Computed values

At the DFT-PBE level, Si2ON2 in Cmc21 shows a density of 2.73 g/cc, a signed distance to the hull of all other phases (positive above) of -29 meV/atom and an energy of cohesion of 6.17 eV per atom. As measured, it has a density of 2.84 g/cm³ (sinoite, calculated from X-ray cell). According to DFT-r2SCAN, hexagonal HoAuIn in P-62m has a density of 11.80 g/cc, a signed distance to the hull of all other phases (positive above) of -64 meV/atom and a N(E_F) of 0.32 per eV per atom.